Calculated properties

- InSbS$_{3}$ in No. 12, sheet, 1-layer: rVV10 m$_{e}$* 0.54 m_0
- Sc$_{2}$VAsO$_{8}$ in No. 82, uniaxially strained by +2% along [001], zero transverse strain: TASK (remark: doubtful: the differences between the cells may be largely numerical noise or rounding) m$_{e}$* 3.42 m_0
- K$_{2}$NiAs$_{2}$ in No. 63: r²SCAN+rVV10 m$_{e}$* 0.31 m_0
- C$_{13}$H$_{7}$Cl$_{3}$O$_{2}$ in No. 2: r²SCAN+rVV10 m$_{e}$* 9.80 m_0
- C$_{6}$H$_{14}$F$_{2}$N$_{2}$O$_{10}$Sn$_{2}$ in No. 2, under 2 GPa: r²SCAN+rVV10 (remark: doubtful) m$_{e}$* 2.88 m_0
- Ag$_{2}$ScAlSTe$_{3}$ in No. 1: DFT-r2SCAN m$_{e}$* 0.77 m_0
- Ba$_{2}$NdUO$_{6}$ in No. 12: r²SCAN+U m$_{e}$* 2.60 m_0
- Na3PtRh3O8 in R-3m: DFT-r2SCAN m$_{e}$* 1.40 m_0